Calculated properties

Within r2SCAN+U, EuCu3O4 [Pm-3n] is found to have a volume of 11 Å³ per atom.

GeSiS3 [P21/c] (at 600 K) was studied in r2SCAN+rVV10, where its lattice thermal conductivity equals 0.98 W/(m K), its isotopically pure lattice thermal conductivity equals 0.98 W/(m K), its lattice thermal conductivity in 100 nm grains equals 0.83 W/(m K), its lattice thermal diffusivity equals 0.57 mm²/s, its isochoric heat capacity equals 1.71 MJ/(m³ K) and its heat capacity weighted anharmonic linewidth percent of frequency equals 4.7.

Y3Ni4Sn2 [C2/m] was studied in r2SCAN, where its energy of formation equals -0.5 eV per atom.

Within HSE06, Ba2TaN3 [Cmce] is found to have a computed least direct gap of 2.94 eV, a computed band gap with spin-orbit coupling of 2.88 eV and a computed least direct gap with spin-orbit coupling of 2.93 eV.

Within r2SCAN, CaZnSi [Pnma] is found to have an electrons per atom (filled shells, Zn 3d) of 10, a band centre from the Fermi level (filled shells, Zn 3d) of -7.97 eV, an electrons per atom (filled shells, Si 3p) of 4.2 and a band centre from the Fermi level (filled shells, Si 3p) of -2.71 eV.

Within r2SCAN + spin-orbit coupling, electron transport in InGa2F9 [P321] is found to have a Seebeck coefficient at 300 K (doping 1e+18 per cm³) of -410 μV/K, a Seebeck coefficient at 300 K (doping 1e+19 per cm³) of -219 μV/K and a Seebeck coefficient at 300 K (doping 1e+20 per cm³) of -71 μV/K.

amorphous As23Sb23Se54 was studied in r2SCAN+rVV10 (remark: a learned potential made the glass; this method failed its lab check; its conductivities tend to be low), where its Allen-Feldman thermal conductivity at 300 K equals 0.159 W/(m K) and its thermal diffusivity at 300 K equals 0.118 mm²/s.

Zn2VO3(PO4) [Cm] was studied in r2SCAN (remark: signs depend on the cell's orientation), where its piezoelectric stress coefficient (e31) equals -0.69 C/m², its piezoelectric stress coefficient (e32) equals 0.08 C/m², its piezoelectric stress coefficient (e33) equals 0.34 C/m² and its piezoelectric stress coefficient (e35) equals 0.55 C/m².

Within r2SCAN+U, Ni5Te2O12 [C2] is found to have a gap slope with pressure of 17.0 meV/GPa, a computed gap slope with log volume of -1.93 eV, a computed least direct gap slope with log volume of -1.72 eV, a log moment slope with log volume of 0.11 and a hydrostatic bulk modulus of 114 GPa.

Within r2SCAN with HSE06 band edges, the C_As defect in Ti2Ir2BiAs [Pm] (1a site, fractional coordinates 0.99, 0, 0.51, growth limit where the defect forms most readily) (remark: further charges may be stable) is found to have a formation energy with Fermi level at valence band top (charge 0) of 5.29 eV and a formation energy with Fermi level at valence band top (charge -1) of 5.60 eV.

Within r2SCAN, SrMg6Ge2 [P4/mmm] is found to have a states at the Fermi level of 0.30 per eV per atom.

C11H12O2S2 [P2_1] was studied in r2SCAN+rVV10, where its electron density of states mass equals 4.5 m_e, its effective density of conduction states at 300 K equals 2.4e+20 per cm³, its distance to the next conduction band equals 0.25 eV, its hole mass equals 6.9 m_e, its hole density of states mass equals 13 m_e and its effective density of valence states at 300 K equals 1.1e+21 per cm³.

Within r2SCAN, LuIr3B2 [P6/mmm] is found to have a states at Fermi level with spin-orbit coupling of 0.30 per eV per atom and a cohesive energy with spin-orbit coupling of 6.67 eV/atom.

Within r2SCAN + spin-orbit coupling, holes in SrYCuSe3 [Cmcm] is found to have a highest power factor over relaxation time (with a coefficient of at least 100 microvolt per K, 300 K) of 6.1 ×10¹⁰ W/(m K² s).

Electron transport in SrSi6N8 [Imm2] was studied in r2SCAN + spin-orbit coupling, where its Seebeck coefficient at 300 K (doping 1e+18 per cm³) equals -568 μV/K, its Seebeck coefficient at 300 K (doping 1e+19 per cm³) equals -370 μV/K, its Seebeck coefficient at 300 K (doping 1e+20 per cm³) equals -178 μV/K and its Seebeck coefficient at 300 K (doping 1e+21 per cm³) equals -42 μV/K.

Within r2SCAN, ErNiSn [Pnma] is found to have a field gradient Vzz (Ni) of 2.11 ×10²¹ V/m², a field gradient's asymmetry (Ni) of 0.89, a quadrupole coupling size (Ni) of 8.26 MHz, a highest NQR line (Ni) of 4.64 MHz, a field gradient Vzz (Sn) of 10.6 ×10²¹ V/m² and a field gradient's asymmetry (Sn) of 0.08.

The Cr_Mg defect in magnesium chromate [Cmcm] was studied in r2SCAN with HSE06 band edges, where its zero phonon line (hole capture at charge 0) equals 2.92 eV, its relaxation energy (hole capture at charge 0) equals 0.32 eV, its emission peak if radiative (hole capture at charge 0) equals 2.60 eV and its emission width at 300 K (hole capture at charge 0) equals 0.30 eV.

Sc4OsCd3 [P4/mmm] was studied in r2SCAN, where its colour CIELAB (L*) equals 74, its colour CIELAB (a*) equals 0.00, its colour CIELAB (b*) equals 2 and its colour CIELAB (C*) equals 2.

AuPuBr4 [C2/c] was studied in HSE06, where its computed band gap equals 3.1 eV.

amorphous La50Ta19Hf17Bi14 oxide was studied in r2SCAN+rVV10 (remark: a learned potential made the glass), where its density equals 7.53 g/cm³.

Within r2SCAN+U, AgMo3O6(PO4)2 [P2_1/m] is found to have an elastic constant (C11) of 71.5 GPa, an elastic constant (C12) of 21.4 GPa, an elastic constant (C13) of 48.1 GPa, an elastic constant (C22) of 224 GPa, an elastic constant (C23) of 27.7 GPa and an elastic constant (C33) of 155 GPa.

Zr3Au2Al [P4/mmm] was studied in r2SCAN (remark: metallic, and in good metals electrons carry most of the heat), where its bulk over shear modulus equals 2.85, its longitudinal sound speed equals 4.33 km/s, its transverse sound speed equals 2.12 km/s, its mean sound speed equals 2.38 km/s, its Debye temperature equals 264 K and its minimum lattice thermal conductivity equals 0.66 W/(m K).

NbMo3Pd8 [C2/m] was studied in r2SCAN, where its bulk modulus equals 232 GPa.

Within r2SCAN+rVV10 with HSE06 band edges, the Tl_Se defect in Tl3BSe3 [P2_1/m] (2e site at (0.31, 0.25, 0.55), most favorable growth conditions for the defect) (remark: further charges may be stable) is found to have a formation energy with Fermi level in mid gap of 2.49 eV.